DFT results

compound, space group, functional, remark, result
CaGeF6, P42/mcm, r2SCAN meta-GGA, -, volume of the conventional unit cell 193.4 Å³; number of atoms in the cell 16
NbSnS2Se2, P3m1, rev-vdW-DF2, -, volume of the conventional unit cell 132.6 Å³; number of atoms in the cell 6; volume per atom 22.10 Å³
LaZr3N5, Cm, r2SCAN meta-GGA, -, volume of the conventional unit cell 264.4 Å³; number of formula units Z 2; volume per atom 14.69 Å³
Fe4C3O, R-3m, MACE-MPA-0 (machine-learned potential), -, "volume of the conventional unit cell (hexagonal axes, Z = 3) 223.8 Å³; volume per atom 9.323 Å³"
VRuO4, P21/c, SevenNet-0 (machine-learned potential), -, volume of the conventional unit cell 116.8 Å³; number of atoms in the cell 12
Ca3PuO6, R-3, r²SCAN+U, -, volume of the conventional unit cell (hexagonal axes) 901.2 Å³; number of atoms in the cell 60; volume per atom 15.02 Å³
MnHgSeTe, P3m1, PET-OMat-S (machine-learned potential), not the ground state, volume of the conventional unit cell 248.4 Å³; number of formula units Z 2
Ag2Cu5, R-3m, PET-OMat-S (machine-learned potential), -, "volume of the conventional unit cell (hexagonal axes, 21 atoms) 287.7 Å³; volume per atom 13.70 Å³"
Pb2SbPO6, Pmm2, DFT (PBE), -, volume of the conventional unit cell 160.9 Å³; number of formula units Z 1
W2V2S5Te3, Cm, PBE+D3(BJ), -, volume of the conventional unit cell (24 atoms) 463.5 Å³
TiV, Pm, r2SCAN meta-GGA, -, volume of the conventional unit cell 159.3 Å³; number of formula units Z 5; volume per atom 15.93 Å³
Chevrel-phase LiMo6Se8, R-3, DFT (PBEsol), -, volume of the conventional unit cell (hexagonal axes) 885.3 Å³; number of atoms in the cell 45